{"compound": "ordered Hf0.5Zr0.5AuAl", "space_group": "Amm2", "method": "HSEsol", "remark": "doubtful: the cells may differ in a second way, such as a distortion that only some of them made, so their differences needn't come from the stated change", "density of electronic states g(E) within roughly 0.4 eV on either side of the Fermi level [states/eV per atom]": 0.221}
{"compound": "Sc2Pd8Te", "space_group": "P4/mmm", "system": "substitutional Ta on the Sc site (TaSc), 1/6 substitution", "method": "r2SCAN+SOC", "density of electronic states g(E) within roughly 0.4 eV on either side of the Fermi level [states/eV per atom]": 0.275}
{"compound": "MgY2Ni", "space_group": "P4/mmm", "system": "substitutional Al on the Ni site (AlNi), doped with 12.5% aluminum", "method": "TM", "density of electronic states g(E) within roughly 0.4 eV on either side of the Fermi level [states/eV per atom]": 0.778}
{"compound": "Mn3PtN", "space_group": "P-4m2", "system": "neutral Pt-on-Mn antisite (site 2 of 2), 40-atom cell", "method": "N12", "density of electronic states g(E) within roughly 0.4 eV on either side of the Fermi level [states/eV per atom]": 0.842, "spin polarization around the Fermi energy [%]": -1.76, "total magnetic moment per cell [Bohr magnetons]": 3.435, "maximum local spin moment [Bohr magnetons]": 3.123}
{"compound": "GaAl2PAs2", "space_group": "C2/m", "method": "optB88-vdW", "density of electronic states g(E) within roughly 0.4 eV on either side of the Fermi level [states/eV per atom]": 0.389}
{"compound": "TaCrIr10", "space_group": "C2/m", "method": "LDA", "density of electronic states g(E) within roughly 0.4 eV on either side of the Fermi level [states/eV per atom]": 0.816, "spin polarization around the Fermi energy [%]": 7.22, "maximum local spin moment [Bohr magnetons]": 0.834}
{"compound": "Hf6CuGa2", "space_group": "P-62m", "system": "neutral Ga-on-Hf antisite (GaHf) (14-fold site), periodic cell with 27 atoms", "method": "r2SCAN-L", "density of electronic states g(E) within roughly 0.4 eV on either side of the Fermi level [states/eV per atom]": 0.813}
{"compound": "BaTa4C6", "space_group": "P4/mmm", "system": "+1% [110] uniaxial strain", "method": "r2SCAN+rVV10", "density of electronic states g(E) within roughly 0.4 eV on either side of the Fermi level [states/eV per atom]": 0.488}
{"compound": "PdCuIn2Bi", "space_group": "P3m1", "method": "r²SCAN", "density of electronic states g(E) within roughly 0.4 eV on either side of the Fermi level [states/eV per atom]": 0.375}
{"compound": "Zr2InAl", "space_group": "P4/mmm", "system": "Cd substituting for Al, 1 in 8", "method": "LDA", "density of electronic states g(E) within roughly 0.4 eV on either side of the Fermi level [states/eV per atom]": 0.691}
{"compound": "TiRuBi2O8", "space_group": "Amm2", "method": "MGGAC", "density of electronic states g(E) within roughly 0.4 eV on either side of the Fermi level [states/eV per atom]": 0.373}
{"compound": "AgPtCu2", "space_group": "P2/c", "system": "superlattice with 4/4 periodicity", "method": "GGA-PBEsol", "density of electronic states g(E) within roughly 0.4 eV on either side of the Fermi level [states/eV per atom]": 0.354}
{"compound": "NiGaSe2", "space_group": "Amm2", "method": "BLYP", "density of electronic states g(E) within roughly 0.4 eV on either side of the Fermi level [states/eV per atom]": 0.592}
{"compound": "Pb2Sn3HgTe6", "space_group": "Cm", "method": "rVV10", "density of electronic states g(E) within roughly 0.4 eV on either side of the Fermi level [states/eV per atom]": 0.325}
{"compound": "Sr3Li", "space_group": "Pm-3m", "method": "LDA", "density of electronic states g(E) within roughly 0.4 eV on either side of the Fermi level [states/eV per atom]": 1.056, "enthalpy of mixing ΔH_mix with respect to pure Fm-3m strontium and Fm-3m lithium [meV per atom]": 73.66}
{"compound": "filled skutterudite LaOs4As12", "system": "-2.4% [111] uniaxial strain", "method": "GGA-PBEsol", "density of electronic states g(E) within roughly 0.4 eV on either side of the Fermi level [states/eV per atom]": 0.542, "E_strain [meV per atom]": 6.483, "σ_uniaxial (tensile > 0) [GPa]": -4.742}
{"compound": "ordered W0.5Mo0.5Si1.75Ge0.25", "space_group": "I4mm", "system": "1.5 GPa", "method": "optPBE-vdW", "density of electronic states g(E) within roughly 0.4 eV on either side of the Fermi level [states/eV per atom]": 0.151}
{"compound": "Nb5Si3", "space_group": "I4/mcm", "system": "4 GPa", "method": "r²SCAN", "density of electronic states g(E) within roughly 0.4 eV on either side of the Fermi level [states/eV per atom]": 0.387}
{"compound": "Ge2C", "space_group": "C2221", "method": "r2SCAN+rVV10", "density of electronic states g(E) within roughly 0.4 eV on either side of the Fermi level [states/eV per atom]": 0.055}
{"compound": "MgY3Ag4", "space_group": "P4/mmm", "system": "neutral Y vacancy (VY) (site 1 of 3), periodic cell with 32 atoms", "method": "GGA-PBEsol", "density of electronic states g(E) within roughly 0.4 eV on either side of the Fermi level [states/eV per atom]": 0.725}
{"compound": "Hf5CrN6", "space_group": "C2/m", "method": "r2SCAN+rVV10", "remark": "not the ground state", "density of electronic states g(E) within roughly 0.4 eV on either side of the Fermi level [states/eV per atom]": 0.327, "spin polarization around the Fermi energy [%]": 9.62, "maximum local spin moment [Bohr magnetons]": 2.364}
{"compound": "MnP2", "space_group": "P6/mmm", "method": "vdW-DF", "remark": "not the ground state", "density of electronic states g(E) within roughly 0.4 eV on either side of the Fermi level [states/eV per atom]": 0.799, "maximum local spin moment [Bohr magnetons]": 3.732}
{"compound": "Hf3TaS6Se2", "space_group": "C2/m", "method": "MN12-SX", "density of electronic states g(E) within roughly 0.4 eV on either side of the Fermi level [states/eV per atom]": 0.301}
{"compound": "NbIr3", "space_group": "Pm-3m", "system": "substitutional Ag on the Nb site (AgNb), doped with 25% silver", "method": "HSE", "density of electronic states g(E) within roughly 0.4 eV on either side of the Fermi level [states/eV per atom]": 0.491}
{"compound": "Ca2Zn4InGa3", "space_group": "C222", "method": "optB88-vdW", "density of electronic states g(E) within roughly 0.4 eV on either side of the Fermi level [states/eV per atom]": 0.336}
{"compound": "Fe2Ga2S5", "space_group": "P63/mmc", "method": "r2SCAN+rVV10", "remark": "not the ground state", "density of electronic states g(E) within roughly 0.4 eV on either side of the Fermi level [states/eV per atom]": 0.481, "spin polarization around the Fermi energy [%]": -96.48, "maximum local spin moment [Bohr magnetons]": 3.577}
{"compound": "In3Sn", "space_group": "P4/mmm", "system": "neutral interstitial B atom (B_i), periodic cell with 32 atoms", "method": "GGA-PBEsol", "density of electronic states g(E) within roughly 0.4 eV on either side of the Fermi level [states/eV per atom]": 0.464}
{"compound": "OsAlO4", "space_group": "P21/c", "method": "PBEsol+SOC", "density of electronic states g(E) within roughly 0.4 eV on either side of the Fermi level [states/eV per atom]": 0.503, "maximum local spin moment [Bohr magnetons]": 0.290, "maximum absolute local orbital moment [Bohr magnetons]": 0.017}
{"compound": "Ag2Ti2HfS6", "space_group": "P-31m", "system": "neutral S-on-Ag antisite, 33-atom cell", "method": "GGA-PBEsol", "density of electronic states g(E) within roughly 0.4 eV on either side of the Fermi level [states/eV per atom]": 0.458}
{"compound": "CoPtNi6Si8", "space_group": "Pm", "system": "-2% biaxial strain in the (001) plane", "method": "LDA", "density of electronic states g(E) within roughly 0.4 eV on either side of the Fermi level [states/eV per atom]": 0.274}
{"compound": "PbCu2O3", "space_group": "Pmmn", "method": "MS0", "density of electronic states g(E) within roughly 0.4 eV on either side of the Fermi level [states/eV per atom]": 0.307}
{"compound": "Ti2SeS", "space_group": "P-6m2", "system": "3 + 3 superlattice", "method": "GGA-PBEsol", "density of electronic states g(E) within roughly 0.4 eV on either side of the Fermi level [states/eV per atom]": 0.338}